DFT results

## TaPbSe2 in P-6m2, no. 187
r2SCAN meta-GGA results
density ρ: 9.68 g/cm^3

## Ga4Rh5Fe in R-3m, no. 166
r2SCAN meta-GGA results
density ρ: 10.47 g/cm^3
energy relative to the most stable decomposition products: -1 meV per atom
atomisation energy per atom: 4.98 eV per atom
total density of states (TDOS) at E_F: 0.36 per eV per atom

## BeAl2TeSe3 in P1
r2SCAN+rVV10 results
density ρ: 4.27 g/cm^3
energy relative to the most stable decomposition products: 29 meV per atom
atomisation energy per atom: 3.99 eV per atom

## BeCu2SiSe4 in Pmn21, no. 31
r2SCAN meta-GGA results
density ρ: 5.06 g/cm^3
energy relative to the most stable decomposition products: 25 meV per atom
atomisation energy per atom: 3.79 eV per atom

## C2H8AsNO3 in P21, no. 4
r2SCAN+rVV10 results
density ρ: 2.11 g/cm^3

## LuScTa2O8 in P2
r2SCAN meta-GGA results
density ρ: 8.16 g/cm^3
energy relative to the most stable decomposition products: 9 meV per atom
atomisation energy per atom: 7.41 eV per atom

## ZnCuBa4 in P4/mmm, no. 123
r2SCAN meta-GGA results
density ρ: 4.444 g/cm^3
mean nearest-neighbour (NN) spacing: 3.443 Å
cell parameter a: 4.072 Å
c: 15.29 Å
average Cu-site bond length (8 nearest neighbors): 3.418 Å

## GaHf3N in Cmcm, no. 63
r2SCAN meta-GGA results
density ρ: 12.60 g/cm^3
energy relative to the most stable decomposition products: -46 meV per atom
atomisation energy per atom: 6.47 eV per atom
total density of states (TDOS) at E_F: 0.47 per eV per atom

## glassy hafnium silicon aluminum oxide (Hf0.67Si0.27Al0.06O1.97)
r2SCAN+rVV10 results
remark: a learned potential made the glass
density ρ: 7.18 g/cm^3

## AlCs3Sb2 in P21/c, no. 14
r2SCAN+rVV10 results
density ρ: 4.14 g/cm^3
energy relative to the most stable decomposition products: 24 meV per atom
atomisation energy per atom: 2.53 eV per atom

## CuTi2Si4 in Cmcm, no. 63
DFT (PBEsol) results
density ρ: 4.73 g/cm^3
energy relative to the most stable decomposition products: -5 meV per atom
total density of states (TDOS) at E_F: 0.34 per eV per atom

## ZrPd2S4 in I41/a, no. 88
r2SCAN meta-GGA results
density ρ: 5.67 g/cm^3
energy relative to the most stable decomposition products: 33 meV per atom
atomisation energy per atom: 4.67 eV per atom

## ZnNiRuTa in F-43m, no. 216
r2SCAN meta-GGA results
density ρ: 12.20 g/cm^3
mean nearest-neighbour (NN) spacing: 2.618 Å
cell parameter a: 6.046 Å
average Ni-site bond length (8 nearest neighbors): 2.618 Å

## Ca2MnGeO6 in P21/c
r2SCAN meta-GGA results
density ρ: 4.88 g/cm^3
atomisation energy per atom: 5.38 eV per atom

## SnCdAg2Te4 in I-4, no. 82
r2SCAN+rVV10 results
density ρ: 5.95 g/cm^3
energy relative to the most stable decomposition products: 19 meV per atom
atomisation energy per atom: 2.85 eV per atom

## Ta3S in P4/nmm, no. 129
r2SCAN+rVV10 results
density ρ: 13.85 g/cm^3
atomisation energy per atom: 7.56 eV per atom
total density of states (TDOS) at E_F: 0.56 per eV per atom

## glassy Si19.2B17.7O59.3N3.8
r2SCAN+rVV10 results
remark: a learned potential made the glass
density ρ: 2.118 g/cm^3
Young's modulus: 46.680 GPa
average cation CN: 3.489
avg. bond length: 1.524 Å
formation energy: -2.646 eV per atom

## BeMgSe2 in Pna21, no. 33
r2SCAN meta-GGA results
density ρ: 3.71 g/cm^3
atomisation energy per atom: 3.81 eV per atom

## melt-quenched amorphous Fe-B-W-Zr (20 at.% B, 8 at.% W and 5 at.% Zr, balance Fe)
r2SCAN meta-GGA results
remark: a learned potential made the glass
density ρ: 8.556 g/cm^3
formation energy: 0.056 eV per atom

## AgLiF2 in R-3m, no. 166
r2SCAN+rVV10 results
density ρ: 5.47 g/cm^3
energy relative to the most stable decomposition products: 35 meV per atom
atomisation energy per atom: 3.79 eV per atom

## FeMg2Sc2 in I4/mmm, no. 139
r2SCAN meta-GGA results
density ρ: 3.13 g/cm^3

## Cu2MgPd3 in P-3m1, no. 164
r2SCAN meta-GGA results
density ρ: 9.166 g/cm^3
mean nearest-neighbour (NN) spacing: 2.627 Å
cell parameter a: 2.807 Å
c: 12.49 Å
average Mg-site bond length (12 nearest neighbors): 2.741 Å

## Pb in Im-3m
r2SCAN meta-GGA results
remark: elastically unstable
density ρ: 11.1 g/cm^3
measured: Pb (Fm-3m): density = 11370 kg/m³ (approximate)

## melt-quenched amorphous Fe-P-Co (17 at.% P and 11 at.% Co, balance Fe)
r2SCAN meta-GGA results
remark: a learned potential made the glass
density ρ: 7.317 g/cm^3
average atomic coordination: 12.35
avg. bond length: 2.557 Å
formation energy: -0.085 eV per atom

## LaTi2Ga2 in I4/mmm
r2SCAN meta-GGA results
density ρ: 5.800 g/cm^3
mean nearest-neighbour (NN) spacing: 2.785 Å
cell parameter a: 4.191 Å
c: 12.20 Å
average Ti-site bond length (8 nearest neighbors): 2.843 Å

## Lu2GeO5 in C2/c, no. 15
r2SCAN meta-GGA results
density ρ: 7.73 g/cm^3
energy relative to the most stable decomposition products: 19 meV per atom
atomisation energy per atom: 6.48 eV per atom

## Al3SbO6 in R-3, no. 148
r2SCAN+rVV10 results
density ρ: 4.44 g/cm^3
energy relative to the most stable decomposition products: 29 meV per atom
atomisation energy per atom: 5.98 eV per atom

## Ga3Co2Fe3 in R3m, no. 160
r2SCAN meta-GGA results
density ρ: 8.48 g/cm^3
energy relative to the most stable decomposition products: 120 meV per atom
atomisation energy per atom: 4.06 eV per atom
total density of states (TDOS) at E_F: 0.52 per eV per atom

## glassy gallium indium zinc aluminum oxide (Ga0.67In0.18Zn0.09Al0.06O1.455)
r2SCAN+rVV10 results
remark: a learned potential made the glass
density ρ: 5.46 g/cm^3

## IrRhSr2 in Cm, no. 8
r2SCAN+rVV10 results
density ρ: 5.98 g/cm^3

## RuGaO3 in R32, no. 155
r2SCAN meta-GGA results
density ρ: 7.22 g/cm^3
energy relative to the most stable decomposition products: 110 meV per atom
atomisation energy per atom: 5.00 eV per atom

## gallium antimonate (GaSbO4) in P2/c, no. 13
r2SCAN meta-GGA results
density ρ: 6.69 g/cm^3
energy relative to the most stable decomposition products: 17 meV per atom
atomisation energy per atom: 4.57 eV per atom
measured: GaSbO4 (tetragonal, P42/mnm): density = 6.57 g/cm³